DFT results

TaAu$_4$ (space group I4/mmm, #139)
functional: r²SCAN
net magnetisation per formula unit: 0.00 μB

AcNpN2I (space group P21/m)
functional: r2SCAN+rVV10
net magnetisation per formula unit: 0.00 μB

Sr$_5$Ni$_2$Sn (space group I4/mcm, #140)
functional: r²SCAN
magnetic moment: 0.00 μB per formula unit

Ti2AuZn2 (space group P4/mbm)
functional: r²SCAN
magnetic moment: 0.00 μB/formula unit

perovskite KCoF3 (space group Pm-3m)
functional: r2SCAN+rVV10
remark: in its own antiferromagnetic order
total spin moment per formula unit: 0.00 μB

MnMoS$_4$ (space group P-6m2, #187)
functional: r2SCAN+rVV10
net magnetisation per formula unit: 0.00 μB

GaAs
functional: optB86b-vdW
net moment: 0.00 μB/formula unit

MnZn$_4$ (space group Im-3m, #229)
functional: revTPSS
remark: not the ground state
total spin moment per formula unit: 0.00 μB

Nb2VB6 (space group R-3m)
functional: r²SCAN
net magnetic moment: 0.00 μB per formula unit

KSr$_2$Ir$_6$Si$_2$As$_4$ (space group I4/mmm, #139)
functional: r²SCAN
total magnetic moment per formula unit: 0.00 μB

YCu$_2$Te$_3$ (space group C2/m, #12)
functional: HSE06
net moment: 0.00 μB/formula unit

Nb$_2$TiVSe$_8$ (space group C2/m, #12)
functional: PBEsol
remark: another spin order may be lower
magnetic moment: 2.15 μB/formula unit

MnFeCo3Ni3 (space group P-4m2)
functional: SCAN
remark: another spin order may be lower
net moment: 13.24 μB/formula unit

Ca$_2$MgOsO$_6$ (space group Fm-3m, #225)
functional: PBE
remark: another spin order may be lower
net magnetic moment: 1.92 μB per formula unit

WSb$_2$F (space group P-3, #147)
functional: r2SCAN+rVV10
magnetic moment: 0.00 μB per formula unit

huntite-type GdFe$_3$(BO$_3$)$_4$
functional: HSE06
remark: in its own antiferromagnetic order
magnetic moment: 0.00 μB/formula unit

Bi$_2$O$_2$S (space group Cmce, #64)
functional: r2SCAN+D4
net magnetisation per formula unit: 0.00 μB

Ir(OH)$_3$ (space group P2$_1$2$_1$2$_1$, #19)
functional: r²SCAN
magnetic moment per formula unit: 0.00 μB

Al2GeSb2 (space group P4/nmm)
functional: r2SCAN+rVV10
net magnetisation: 0.00 μB per formula unit

Cs2LiSbCl6 (space group Fm-3m)
functional: r2SCAN+rVV10
magnetic moment: 0.00 μB per formula unit

Ba$_2$PbPoO$_6$ (space group C2/m, #12)
functional: HSE06
total magnetic moment per formula unit: 0.00 μB

TiMnCrO$_6$ (space group P312, #149)
functional: r²SCAN
remark: not the ground state
net moment: 5.00 μB/formula unit

CsI (space group Fm-3m, #225)
functional: r2SCAN+U
net moment: 0.00 μB/formula unit

LiZn$_2$GaO$_4$ (space group Pmn2$_1$, #31)
functional: HSE06
total spin moment per formula unit: 0.00 μB

La$_3$Si$_3$Sb (space group Cmcm, #63)
functional: r²SCAN
remark: the magnetic order is undecided
total spin moment: 0.33 μB/formula unit

Co$_3$Pt$_2$Cu$_3$ (space group P4mm, #99)
functional: r²SCAN
net magnetisation per formula unit: 6.71 μB

LiBC$_4$N$_4$ (space group P-43m, #215)
functional: r2SCAN+rVV10
magnetic moment: 0.00 μB per formula unit

Ti$_3$Nb$_2$Sn$_3$ (space group P6$_3$/mcm, #193)
functional: LDA
total magnetic moment: 0.00 μB per formula unit

cubic perovskite BaFeO$_3$
functional: BLYP
magnetic moment: 3.72 μB per formula unit

Co4Si (space group P-3m1)
functional: r²SCAN
net moment: 6.03 μB/formula unit

Cu$_2$MnTiO$_6$ (space group P2/m, #10)
functional: r2SCAN+U
remark: the magnetic order is undecided
magnetic moment: 0.01 μB/formula unit

BaInO$_3$ (space group Pm-3m, #221)
functional: r²SCAN
total magnetic moment: 1.0 μB/formula unit